FrCrP2S7 [C2]
functional: r2SCAN+rVV10
magnetic moment: 0.00 μ_B/atom

PaTi6Sn4 [R-3m]
functional: r2SCAN
magnetic moment: 0.40 μ_B/atom